Computed values

* Mo$_3$Au$_2$ (#139): hybrid DFT (HSE06) (remark: without LO-TO splitting) top optical phonon 284 cm⁻¹
* LuHfZr$_2$N$_4$ (#10): SevenNet-l3i5 (machine-learned potential) (remark: without LO-TO splitting) top optical phonon 498 cm⁻¹